RhPt in R-3m; r2SCAN; bulk modulus: 278 GPa